Computed values

* AuZnInSe₃ (Cm, no. 8), ordered P1 structure with 57% unlike-atom pairs: HSE (remark: doubtful: it includes the strain energy of another functional's geometry) energy per atom referenced to the Cm atomic arrangement -12.96 meV per atom